Computed values

crystal; space group; system; method; remark; result
vertical GaSe/WTeS heterostructure of monolayers; -; -; r2SCAN+rVV10; -; "binding energy between the layers 14.9 meV Å⁻²; interlayer spacing 3.46 Å; interface dipole -0.0572 eV"
tetragonal Ac2 Ag1 O4; I4/mmm; -; r2SCAN; -; "luminous transmittance of a 10 nm thick film 94 %; spectral extent of optical hyperbolicity 1.29 eV; avg. Im ε_inter for λ from 800 to 2500 nm 0.29"
ordered K0.5Na0.5GeAs; -; film with its surfaces parallel to the (11-20) planes, roughly 8 Å in thickness, outermost Na sites occupied by Ag; HSE06; doubtful: the cells may differ in a second way, such as a distortion that only some of them made, so their differences needn't come from the stated change; theoretical Eg 1.00 eV
Mg4VPd15; P4/mmm; -; r2SCAN; -; "per-atom electron population of the occupied V(3d) states 3.7; band center ε_3d − EF of occupied V states -2.05 eV; per-atom electron population of the occupied Pd(4d) states 9.4; band center ε_4d − EF of occupied Pd states -2.67 eV"